DFT (r2SCAN) gives Sc2Ge2O7 (scandium pyrogermanate) (Fd-3m) a calculated band gap of 4.26 eV.